Computed values

With PBEsol+DMFT, we obtain for NbRhCo₄ (F4̄3m) a Sommerfeld coefficient γ of 66.30 mJ/(mol K²).
With PBEsol+DMFT, we obtain for W₇Ni (I4/mmm) a Sommerfeld coefficient γ of 9.416 mJ/(mol K²).
Calculations on the (100) surface of Zr2Ni2Sb (P4/mbm) (10.2 Å film) with PBEsol+DMFT yield a Sommerfeld coefficient γ of 7.200 mJ/(mol K²).
Calculations on Ta₃Ti₃CN₂ (P3m1) with PBEsol+DMFT yield a Sommerfeld coefficient γ of 11.142 mJ/(mol K²).
Calculations on NbMo2Al9 (Fmmm) with PBEsol+DMFT yield a Sommerfeld coefficient γ of 17.64 mJ/(mol K²).
With PBEsol+DMFT, we obtain for V₂B (I4/mcm) a Sommerfeld coefficient γ of 5.358 mJ/(mol K²).
With PBEsol+DMFT, we obtain for Ru₃GeSi₂ (P4/mmm) a Sommerfeld coefficient γ of 2.112 mJ/(mol K²).
Calculations on ZnPd₃ (P6₃/mmc) with PBEsol+DMFT yield a Sommerfeld coefficient γ of 4.080 mJ/(mol K²).